Experimentally, SiC (4H, P63mc) has a thermal conductivity of 4.9 W/(cm K) (very high purity, lightly n-type). carborundum (SiC) [#44] (P = 15 GPa) was studied in PET-MAD-S 1.6 (machine-learned potential), where its lowest optical phonon at the zone centre (negative if imaginary) equals 283.2 cm⁻¹, its mean lattice thermal conductivity at 300 K equals 355.1 W/(m K) and its mean lattice thermal conductivity at 300 K with a single isotope of each element equals 397.1 W/(m K).
InLaCs2I6 [#123] was studied in LDA (remark: doubtful: it includes the strain energy of another functional's geometry), where its formation energy equals -1.53 eV per atom.